Calculated properties

stannite Cu2ZnGeS4 (space group I-42m) by r²SCAN => lowest q = 0 optical phonon frequency ν_opt (minus sign if imaginary) 82.54 1/cm
IrCu₂Al (space group F-43m) by PET-OMat-S (machine-learned potential) => lowest q = 0 optical phonon frequency ν_opt (minus sign if imaginary) 139.3 1/cm
BaSr2CaSe4 (space group Cmmm), +1.5% biaxial strain in the (010) plane by GGA-PBEsol => lowest q = 0 optical phonon frequency ν_opt (minus sign if imaginary) 62.44 1/cm, average ε_∞ 5.521, n_∞ (orientational average) 2.350
ZnLaNi₂As₂ (space group P-3m1) by HSE => lowest q = 0 optical phonon frequency ν_opt (minus sign if imaginary) 89.06 1/cm
Ta₄TiVN₆ (space group P-6) by GGA-PBEsol => lowest q = 0 optical phonon frequency ν_opt (minus sign if imaginary) 151.2 1/cm, basal-plane ρ_e-ph at 300 K 21.44 uOhm cm, phonon contribution to the c-axis resistivity at 300 K 17.47 uOhm cm, electron-phonon interaction constant lambda 0.227, electronic mean free path ℓ at 300 K 15.11 nm
VGaFe₂ (space group P4/mmm) by GGA-PBEsol => lowest q = 0 optical phonon frequency ν_opt (minus sign if imaginary) 147.7 1/cm
ScAl₂Ga₂N₅ (space group R3m) by HSE => lowest q = 0 optical phonon frequency ν_opt (minus sign if imaginary) 80.31 1/cm
UAl₂ (space group Fd-3m), +2.4% strain along [001], no Poisson relaxation by PET-OMat-S (machine-learned potential) => lowest q = 0 optical phonon frequency ν_opt (minus sign if imaginary) 45.95 1/cm
Zr₆Al₂GaC₃ (space group C2/m), (001) plane strained biaxially by -2% by GGA-PBEsol => lowest q = 0 optical phonon frequency ν_opt (minus sign if imaginary) 95.91 1/cm
HfS₂ (space group R-3m) by optB88-vdW => lowest q = 0 optical phonon frequency ν_opt (minus sign if imaginary) 123.8 1/cm
KSbTe₂ (space group R-3m) by PET-OMat-S (machine-learned potential) => lowest q = 0 optical phonon frequency ν_opt (minus sign if imaginary) 65.95 1/cm, average lattice thermal conductivity at 300 K 1.060 W m-1 K-1, phonon thermal conductivity κ_ph in the plane normal to c at 300 K 1.199 W m-1 K-1, lattice thermal conductivity parallel to c (300 K) 0.784 W m-1 K-1, average lattice thermal conductivity of the isotopically pure crystal at 300 K 1.064 W m-1 K-1
Mg₂ScPd₃ (space group P4/mmm) by r²SCAN => lowest q = 0 optical phonon frequency ν_opt (minus sign if imaginary) 86.79 1/cm